Simulation summary

## HfO2(101) [P42/nmc] covered by AuSn(10-11) [P63/mmc]
r²SCAN+rVV10 results
d_min (film–substrate): 2.11 Å
interface dipole barrier: 0.309 eV

## AlPt4CoRu2 [P4/mmm, No. 123], on the lattice of Ru2CoPt4Cu
DFT (PBEsol) results
net magnetization: 0.31 μ_B/atom

## Al5Ga2As5Sb2 [R3m, No. 160]
r2SCAN meta-GGA results
lowest ω_opt(Γ) (< 0 if imaginary): 35.15 cm^-1
Tr(κL)/3 at room temperature: 31.28 W m⁻¹ K⁻¹
lattice thermal conductivity perpendicular to the c axis at room temperature: 38.87 W m⁻¹ K⁻¹
isotopically pure lattice thermal conductivity κ_pure at room temperature, averaged over x, y and z: 31.58 W m⁻¹ K⁻¹

## Al3Cu3NbTa [P4mm, No. 99], +3% biaxial strain in the (001) plane, other dimensions held
DFT (PBEsol) results
lowest ω_opt(Γ) (< 0 if imaginary): 104.7 cm^-1

## potassium tellurite (K2TeO3) [P-3, No. 147], K monovacancy (VK), site 1b at 0 0 0.5, in the growth that favours it most
r²SCAN with HSE06 band edges results
remark: further charges may be stable
ΔHf (EF = E_VBM + Eg/2): 0.48 eV

## CaBa2Si4B2O14 [I-42m, No. 121]
r2SCAN meta-GGA results
remark: signs depend on the cell's orientation
linear electrooptic coefficient r41 (electronic only): 0.37 pm/V
linear electrooptic coefficient r63 (electronic only): 0.37 pm/V

## Ru3PaC [Pm-3m, No. 221], (111) surface
r²SCAN+rVV10 results
workfunction: 4.43 eV

## UCdBa2O6 [Fm-3m, No. 225]
r2SCAN meta-GGA results
shortest U–O bond length: 2.07 Å
shortest Cd–O bond length: 2.25 Å
shortest Ba–O bond length: 3.06 Å

## C2H12FFeN6O8S2 [C2/c]
HSE06 hybrid DFT results
theoretical min. direct gap: 3.29 eV

## C2H8NNaO6P2 [P-1, No. 2], mobile holes (h⁺)
r²SCAN + spin-orbit coupling results
Seebeck coefficient at 600 K and a carrier concentration of 1e+18 cm⁻³: 723 μV/K
Seebeck coefficient at 600 K and a carrier concentration of 1e+19 cm⁻³: 525 μV/K
Seebeck coefficient at 600 K and a carrier concentration of 1e+20 cm⁻³: 327 μV/K
Seebeck coefficient at 600 K and a carrier concentration of 1e+21 cm⁻³: 135 μV/K

## melt-quenched amorphous Si2N2O, Re replacing Si (ReSi), mean over sites
HSE06 hybrid DFT results
remark: this method missed its lab check in oxides; a learned potential made the glass; only 3 of 6 sites gave a value; often inside a band
+1 → +2 charge transition level above the valence band top, atoms fixed in the relaxed structure of charge state +1: -0.50 eV
vertical charge transition level below the CBM, charge +1 to +2: 5.33 eV

## HfZr4C5 [I4/mmm], (101) surface, ending in half a plane of C over Zr, C, Zr, C and Hf
r2SCAN meta-GGA results
surface relaxation Δz of the outer C atoms (relative to the slab center, outward positive): -0.22 Å